Simulation summary

[r2SCAN meta-GGA] CoFeS4 (P21/c): bulk modulus = 130 GPa